Calculated properties

tungsten monosulfide (I4_1md) was studied in r2SCAN+SOC, where its electronic DOS in a window of about ±0.2 eV centered on the Fermi energy equals 0.651 states/eV per atom and its mean Fermi velocity ⟨vF⟩ equals 4.332 10⁵ m/s.
Within LDA, PtW3 (Pm-3n) (in the Nb3Pt lattice) is found to have an electronic DOS in a window of about ±0.2 eV centered on the Fermi energy of 1.035 states/eV per atom.
Ru5NbGe4 (P4/mmm) (in the NbRu5Si4 lattice) was studied in PBEsol, where its electronic DOS in a window of about ±0.2 eV centered on the Fermi energy equals 0.383 states/eV per atom.
Within r²SCAN, Al2CuZnLi4 (Cmmm) is found to have an electronic DOS in a window of about ±0.2 eV centered on the Fermi energy of 0.284 states/eV per atom.
NiYB2 (Amm2) (uniaxial strain ε = +2.25% along [100]) was studied in HSE06, where its electronic DOS in a window of about ±0.2 eV centered on the Fermi energy equals 0.332 states/eV per atom, its mean Fermi velocity ⟨vF⟩ equals 4.104 10⁵ m/s, its energy relative to the unstrained structure equals 3.849 meV atom⁻¹ and its uniaxial stress σ (positive in tension) equals 3.949 GPa.
Within LDA, Hf2LaBaO6 (P4/mmm) is found to have an electronic DOS in a window of about ±0.2 eV centered on the Fermi energy of 0.396 states/eV per atom.
NbNi8 (I4/mmm) (+1.5% biaxial strain in the (100) plane) was studied in BEEF-vdW, where its electronic DOS in a window of about ±0.2 eV centered on the Fermi energy equals 1.239 states/eV per atom, its DOS spin polarization near EF equals -28.86 % and its maximum site-projected spin moment equals 0.173 μ_B.
The (110) surface of CrIr2Zn (P4/mmm) (7.7 Å film) was studied in PBEsol, where its electronic DOS in a window of about ±0.2 eV centered on the Fermi energy equals 0.755 states/eV per atom.
Within PBEsol, Al6CuIr2 (P-3m1) is found to have an electronic DOS in a window of about ±0.2 eV centered on the Fermi energy of 0.425 states/eV per atom, a shear modulus (VRH average) of 39.17 GPa, an E_Hill of 106.4 GPa, an elastic stiffness constant C11 of 178.6 GPa, an elastic stiffness constant C12 of 100.0 GPa and an elastic stiffness constant C13 of 96.09 GPa.
Ga3Cu2 (P-3m1) (uniaxial strain ε = +2.25% along [0001]) was studied in LDA (VWN), where its electronic DOS in a window of about ±0.2 eV centered on the Fermi energy equals 0.360 states/eV per atom.
triniobium aluminide (P4/mmm) (+4.5% shear, axes [110] and [001]) was studied in r2SCAN-L, where its electronic DOS in a window of about ±0.2 eV centered on the Fermi energy equals 0.654 states/eV per atom.
nickel disilicide (Pnnm) was studied in r2SCAN+rVV10, where its electronic DOS in a window of about ±0.2 eV centered on the Fermi energy equals 0.272 states/eV per atom.
Within PBEsol, Ru4NiAl5 (C2/m) (on the lattice of Ru4NiSi5) is found to have an electronic DOS in a window of about ±0.2 eV centered on the Fermi energy of 0.479 states/eV per atom, a shear modulus (VRH average) of 138.5 GPa, an E_Hill of 354.9 GPa, a Poisson's ratio from the Hill-averaged bulk and shear moduli of 0.281, a longitudinal sound velocity vl (polycrystalline) of 7.460 km s⁻¹ and a polycrystalline transverse sound velocity of 4.116 km s⁻¹.
ZnIr2Ge (P4/mmm) was studied in r2SCAN+SOC, where its electronic DOS in a window of about ±0.2 eV centered on the Fermi energy equals 0.343 states/eV per atom.
IrFe5 (Cmmm) was studied in rev-vdW-DF2, where its electronic DOS in a window of about ±0.2 eV centered on the Fermi energy equals 0.866 states/eV per atom, its DOS spin polarization near EF equals 22.07 % and its maximum site-projected spin moment equals 2.579 μ_B.
Co2ZrLaSi2 (P-3m1) was studied in LDA, where its electronic DOS in a window of about ±0.2 eV centered on the Fermi energy equals 0.830 states/eV per atom.